Simulation summary

YCuW2O8 (P2/c, No. 13) by HISS => calculated largest spacing between adjacent energy levels near the Fermi level 3.119 eV, calculated electronic gap between occupied and empty levels 3.119 eV
M-GdTaO$_{4}$, rhodium atom occupying a tantalum lattice site (RhTa), 1 out of 4 by DSH (remark: doubtful) => calculated largest spacing between adjacent energy levels near the Fermi level 2.811 eV
HgAl2S4 (I-4), Zn substituting for Al (site 2 of 2), 1 in 16 by optPBE-vdW => calculated largest spacing between adjacent energy levels near the Fermi level 2.020 eV, calculated electronic gap between occupied and empty levels 0.000 eV
TiPt$_{3}$S$_{8}$ (P$\bar{3}$m1, no. 164) by HSE06+D3(BJ) => calculated largest spacing between adjacent energy levels near the Fermi level 0.616 eV, calculated electronic gap between occupied and empty levels 0.616 eV
Cs$_{2}$TeCl$_{4}$Br$_{2}$ (I4/mmm, no. 139) by DFT-LDA => calculated largest spacing between adjacent energy levels near the Fermi level 2.306 eV, calculated electronic gap between occupied and empty levels 2.306 eV
ordered Hg$_{0.125}$Zn$_{0.875}$S (P3m1, no. 156), neutral zinc vacancy (VZn) (site 2 of 7), 48-site supercell by mBEEF => calculated largest spacing between adjacent energy levels near the Fermi level 1.804 eV, calculated electronic gap between occupied and empty levels 0.000 eV
Mg$_{2}$Cd$_{2}$STe$_{3}$ (C2, no. 5), bismuth atom occupying a tellurium lattice site (BiTe) (site 2 of 2), 1 out of 12 by DD-r2SCANH => calculated largest spacing between adjacent energy levels near the Fermi level 1.265 eV, calculated electronic gap between occupied and empty levels 1.265 eV, total magnetic moment per cell 1 Bohr magnetons, largest on-site spin moment 0.352 Bohr magnetons
Hf$_{2}$Pt$_{2}$S$_{3}$Se$_{5}$, tellurium atom occupying a sulfur lattice site (TeS) (site 1 of 3) in a sheet, 1 out of 9 by HSEsol => calculated largest spacing between adjacent energy levels near the Fermi level 1.317 eV, calculated electronic gap between occupied and empty levels 1.317 eV